Computed values

## Ba2CuO3 in Immm
r2SCAN+U results
density: 6.27 g/cm³
energy above competing phases: -24 meV/atom

## Cu1 F8 Ta1 in P21/m, #11
r2SCAN+rVV10 results
density: 4.62 g/cm³
energy above competing phases: 66 meV/atom
cohesive energy: 4.66 eV/atom

## Hf3 N2 Sn1 in P63/mmc, #194
r2SCAN results
density: 12.71 g/cm³
energy above competing phases: 52 meV/atom
cohesive energy: 6.68 eV/atom
states at Fermi level: 0.24 per eV per atom

## amorphous 85.7ZnO-14.3Al2O3 (mol%)
r2SCAN+rVV10 results
remark: a learned potential made the glass
density: 4.854 g/cm³
Young's modulus: 92.1 GPa
mean coordination of the cations: 4.15
mean bond length: 1.932 Å
formation energy: -2.03 eV/atom